Simulation summary

We ran band alignment (HSE06, as a correction to r²SCAN+rVV10) on the (20-1) surface of GaCl3 (space group C2/m) (against: GaAs) (remark: about 0.4 eV less on a face of like energy) and found that its barrier for holes from GaAs by HSE06 at the most stable face is 3.69 eV.